Task: estimate the HSE06+D3(BJ) result for hexagonal TiSTe in P-6m2.
Answer: total spin moment per formula unit 0.07 μB